Calculated properties

| Formula | Symmetry | Method | Cell volume (32 atoms) [Å³] |
|---|---|---|---|
| orthorhombic CuC4P3 | Ima2, No. 46 | r2SCAN+D3(BJ) | 565.2 |